formula	space group	case	theory	remark	result
K3Mo(PO4)2	P-3m1	-	r2SCAN+U shifted to the HSE06 gap	-	ordinary-ray index of refraction at a wavelength of 589 nm 1.75; refractive index n$_c$ at 589 nm 1.74
CdHgZn$_2$S$_4$	R3m	-	LDA	without LO-TO splitting	top zone-centre optical mode 347 cm-1
AlP$_{1-x}$Sb$_x$ (x = 0.6875)/InAs heterojunction, strained to InAs (001)	-	-	HSE06 + SOC	-	conduction band offset of InAs with respect to AlP$_{0.3125}$Sb$_{0.6875}$ -1.005 eV; valence band offset of AlP$_{0.3125}$Sb$_{0.6875}$ with respect to InAs 0.114 eV; calculated energy gap of AlP$_{0.3125}$Sb$_{0.6875}$ 1.190 eV; calculated energy gap of InAs 0.300 eV
chalcopyrite BeSnAs$_2$	-	at 600 kelvin	r²SCAN	-	cutoff frequency for 50% of the phonon heat transport 49 cm-1; cutoff frequency for 90% of the phonon heat transport 123 cm-1
V$_2$Co$_2$GaSb	I-42d	-	r²SCAN	-	m$_h$* (ab plane) 1.7 mₑ; hole effective mass along the c axis 2.5 mₑ
Sr3CaHf4O12	Pm	-	r²SCAN	-	density of states effective mass for electrons 0.85 mₑ; CB effective density of states at room temperature 2e+19 cm⁻³; energy of the next conduction band above the lowest one 0.08 eV; hole effective mass 3.8 mₑ; hole DOS mass m$_{dh}$ 6.8 mₑ; VB effective density of states at room temperature 4.4e+20 cm⁻³
Br8Cu2KU	P-1	-	r2SCAN+U	-	total magnetic moment per atom 0.1 μ_B/atom
Ti$_2$Co$_4$GaGe	R-3m	-	r²SCAN	-	elastic tensor component C$_{11}$ 344 GPa; elastic tensor component C$_{12}$ 131 GPa; elastic tensor component C$_{13}$ 109 GPa; elastic tensor component C$_{33}$ 367 GPa; elastic tensor component C$_{44}$ 87.9 GPa; elastic tensor component C$_{14}$ -27.7 GPa
PdCuZnAl	P4mm	-	PBEsol	-	bulk elastic modulus 149 GPa
K$_2$PdRh$_2$O$_6$	C2/m	-	r2SCAN + SOC	-	valence-band spin-splitting energy 0.00 meV; α (VB spin splitting) 0.00 eV Å; CB spin splitting 0.00 meV; conduction-band spin-splitting coefficient α 0.00 eV Å
Cu$_2$ZnSiTe$_3$S	Cm	-	r²SCAN	-	total magnetic moment per atom 0.0 μ_B/atom
Zn$_3$Al$_2$Se$_6$	R3	-	r²SCAN	-	ε(0) 9
Be$_5$Fe	F-43m	uniaxial [001] strain of +3%	TM	-	mean atomic volume 8 A^3/atom
Co$_3$Ni$_3$Cu$_4$	P3m1	Ir$_{\mathrm{Co}}$ (next to 9 Co and 3 Cu), 16.7% Ir doping	HSE06	-	DOS within ~0.4 eV of E$_F$ 0.362 states/eV per atom; spin polarization P close to the Fermi level -36.36 %; net μ$_{spin}$ per cell 15.6 μB; largest local magnetic moment (spin contribution) 2.156 μB
Sr$_2$C$_3$	Fdd2	negative charge carriers (e⁻)	r2SCAN + SOC	The undoped crystal's own electrons and holes change the coefficient by 10 μV/K or more up to 10¹⁸ per cm³ at 900 K, and the second set's often at heavier doping and lower temperature too. Those values hang on the gap, and on giving electrons and holes the same relaxation time. r2SCAN usually makes a gap too narrow. HSE06 gives these bands a gap of 1.70 eV	Seebeck coefficient S at room temperature and doping concentration 1e+18 cm⁻³ -644 μV/K; Seebeck coefficient S at room temperature and doping concentration 1e+19 cm⁻³ -446 μV/K; Seebeck coefficient S at room temperature and doping concentration 1e+20 cm⁻³ -253 μV/K; Seebeck coefficient S at room temperature and doping concentration 1e+21 cm⁻³ -82 μV/K
perovskite CaHfS$_3$	-	S$_{\mathrm{i}}$	HSE06	further charges may be stable	(4+/2+) CTL above the VBM 0.07 eV; (4+/2+) CTL below the CBM 2.27 eV; (2+/0) CTL above the VBM 0.45 eV; (2+/0) CTL below the CBM 1.89 eV; (0/2-) CTL above the VBM 2.08 eV; (0/2-) CTL below the CBM 0.26 eV
Sr$_2$Zr$_7$O$_{16}$	R-3	hole transport	r2SCAN + SOC	-	Seebeck coefficient S at room temperature and doping concentration 1e+18 cm⁻³ 657 μV/K; Seebeck coefficient S at room temperature and doping concentration 1e+19 cm⁻³ 459 μV/K; Seebeck coefficient S at room temperature and doping concentration 1e+20 cm⁻³ 261 μV/K; Seebeck coefficient S at room temperature and doping concentration 1e+21 cm⁻³ 76 μV/K
In$_3$N$_2$P	Cc	neutral O$_{\mathrm{i}}$, 36-atom supercell, referenced to the pure elements	r²SCAN	-	formation enthalpy -1.1 eV
V$_2$IrPt$_5$	Amm2	-	r²SCAN	-	density of states at the Fermi level 0.98 per eV per atom
As$_2$TeSe$_6$	C2/m	at 300 kelvin	r2SCAN+rVV10	metallic, and in good metals electrons carry most of the heat; the lattice part leaves out scattering by electrons, so may be too high	κ$_L$ along a 1.9 W/mK; lattice thermal conductivity along [010] 3.5 W/mK; phonon thermal conductivity parallel to c 1.6 W/mK
ZnTiF$_6$	R-3	Al$_{\mathrm{Ti}}$	r2SCAN with HSE06 band edges	further charges may be stable	full width at half maximum of the emission band at room temperature for electron capture at charge 0 0.98 eV
Ibam V6Si5(110) on Cmcm TaB(111)	-	-	r2SCAN+rVV10	-	work of interfacial separation 4.78 J/m2; shortest distance across the interface 2.10 angstrom; work function difference (V$_6$Si$_5$ minus TaB) 0.512 eV
Rb$_4$Tb$_3$NpS$_8$	R-3m	-	r2SCAN+rVV10	-	VB effective density of states at room temperature 1e+20 cm⁻³; E(VB) − E(VB−1) in the spin channel of the valence-band maximum 0.00 eV; energy offset to the valence-band maximum of the other spin channel 1.74 eV
KCuTe	P6$_3$/mmc	temperature: 300	Boltzmann equation in r2SCAN+rVV10	-	Tr(κ$_L$)/3 at room temperature from DFT (r2SCAN) and the Boltzmann transport equation 3.07 W/mK; minimum principal component of κ$_{ph}$(300 K) from the BTE at the r²SCAN level 1.27 W/mK; lattice thermal conductivity anisotropy ratio κ$_{max}$/κ$_{min}$ at room temperature (BTE, r2SCAN) 3.12; r2SCAN BTE mode-averaged phonon linewidth normalized by frequency at room temperature 2.10 %; off-diagonal fraction κ$_{OD}$/κ$_L$ at room temperature (BTE, r2SCAN) 2.00 %
Ni8Ir2Ge	C2/m	-	r²SCAN	-	enthalpy of formation -0.1 eV per atom
SrAgInSn$_2$	I-4m2	-	r²SCAN	-	unscreened Drude plasma frequency ħω_p 3.13 eV; smallest eigenvalue of the unscreened plasma frequency tensor 2.98 eV; position of the lowest plasmon resonance 11.39 eV; solar absorptivity of the opaque material 44 %; luminous transmittance T$_{lum}$ for a 10 nm thin film 18 %; hyperbolic spectral bandwidth Δ(ħω) 0.00 eV
IrSi$_3$P$_3$	P1	-	r²SCAN	-	hole eff. mass (24° from [110]) 0.14 mₑ; hole eff. mass (18° from c) 0.47 mₑ; hole eff. mass (20° from [1−10]) 4.4 mₑ
BaMg2O3	Immm	at 4 GPa	HSE06+BSE	-	exciton binding energy (lowest direct state) 0.564 eV; n(589 nm) with excitonic effects 2.013
Ca2InGaTe5	Cmc21	-	r2SCAN+rVV10	-	mean atomic volume 31 A^3/atom
amorphous Zn62In24Ga14 oxide	-	-	r2SCAN+rVV10	a learned potential made the glass; this method failed its lab check; its conductivities tend to be low	Allen-Feldman thermal conductivity at room temperature 0.779 W/mK; thermal diffusivity a (T = 300 K) 0.292 mm²/s
rock-salt MgSe	-	-	HSE06+D3	-	mean atomic volume 19 A^3/atom
Rb$_2$CoBr$_4$	Pnma	-	HSE06	-	size of the largest magnetic moment inside any cobalt atomic sphere 2.59 μB